Simulation summary

VCr3Rh20 (Fmm2); r2SCAN meta-GGA; unit cell volume (96 atoms): 1284 Å³
Zn3InBi3 (P-1); r²SCAN+rVV10; unit cell volume (28 atoms): 712.3 Å³
Cr3Ge (Fm-3m); PET-OMat-S (machine-learned potential); unit-cell volume: 204.7 Å³; number of atoms in the cell: 16; volume per atom: 12.79 Å³
HfZrGeO6 (P3m1); DFT (PBE); unit cell volume (Z = 1): 94.70 Å³
Hf3ZrTa4Nb4 (Cm); r2SCAN meta-GGA; unit cell volume: 463.8 Å³; number of atoms in the cell: 24
Ca2Sc2O5 (P4/mmm); r2SCAN meta-GGA; unit cell volume: 121.6 Å³; number of atoms in the cell: 9
Zr2Rh4AlSb (R-3m); DFT (PBEsol); conventional cell volume (hexagonal axes): 389.1 Å³; number of formula units Z: 3
wurtzite ZnTe (P63mc); PBE+D3(BJ); unit cell volume (4 atoms): 113.0 Å³
CaAl2Te4 (P4/nbm); HSE06 hybrid DFT; unit-cell volume: 442.4 Å³; number of formula units Z: 2
Cu2HgSiSe4 (Pmn21); r2SCAN meta-GGA; cell volume (Z = 2): 360.5 Å³; volume per atom: 22.53 Å³
MoCrB8 (C2/m); DFT (PBE); unit cell volume (Z = 2): 160.0 Å³
Cd5(BO3)3Cl (Cm); r2SCAN meta-GGA; unit cell volume (36 atoms): 454.0 Å³
hexagonal molybdenum monophosphide; MACE-MPA-0 (machine-learned potential); unit cell volume (Z = 1): 28.38 Å³
Fe (elemental iron) (Fm-3m); DFT (PBE) (remark: doubtful); cell volume V (4 atoms): 41.21 Å³
CaCdPH (P6_3mc); MACE-MPA-0 (machine-learned potential); cell volume: 154.0 Å³; number of atoms in the cell: 8
W3V2C5 (P-6m2); r²SCAN-L; cell volume: 100.9 Å³; number of atoms in the cell: 10
MgCdHgSeTe2 (P1); PET-OMat-S (machine-learned potential); unit-cell volume (6 atoms): 200.1 Å³
MnFe3Ni4 (I4/mmm); DFT (PBE); cell volume (Z = 2): 183.7 Å³
WTeSe (P6_3mc); rev-vdW-DF2; conventional cell volume: 137.8 Å³; number of formula units Z: 2
CrGe3 (Cmmm); r2SCAN meta-GGA; unit cell volume: 3277 Å³; number of formula units Z: 40
LiLaTe2 (R-3m); r²SCAN+rVV10; conventional cell volume (hexagonal axes, Z = 3): 377.9 Å³; volume per atom: 31.49 Å³
HgZn8 (I4/mmm); MACE-MPA-0 (machine-learned potential); unit-cell volume (18 atoms): 289.9 Å³
RbCrCl3 (Imma); r²SCAN+U+rVV10; volume of the conventional unit cell (Z = 4): 607.8 Å³
Zn4S2SeTe (P-4m2); r²SCAN+D3(BJ)-ATM; volume of the unit cell (8 atoms): 177.4 Å³